BaMgSi in Pnma; r2SCAN; volume of the conventional unit cell (Z = 4) 333.3 Å³; volume per atom 27.77 Å³